Simulation summary

monoclinic Ho1 K3 O8 P2 in P2₁/m, #11 / r2SCAN / lattice vibrational entropy at 50 K 24 J/(mol K) / lattice vibrational entropy at 100 K 88 J/(mol K) / lattice vibrational entropy at 200 K 207 J/(mol K) / lattice vibrational entropy at 298 K 300 J/(mol K) / lattice vibrational entropy at 600 K 497 J/(mol K) / lattice vibrational entropy at 1000 K 664 J/(mol K)